Ag2CuMgCl6 (#1) was studied in r2SCAN, where its E_hull equals 56 meV/atom, its E_coh equals 2.99 eV/atom and its calculated density equals 3.98 g/cm^3.

Within r2SCAN+rVV10, C9H11Br2NO2 (#2) is found to have an electron effective mass of 2.30 m₀.

The Sn_In-W_In complex in InGaZnO4 (#10) (ordered alloy) was studied in HSE06 (remark: Sn_In–W_In(+4) may not be converged), where its total magnetization for charge state q = +4 equals 0 μ_B.

Within r2SCAN, the (01-3) facet of Ta7Nb8IrC16 (#2) is found to have a work function of 3.81 eV.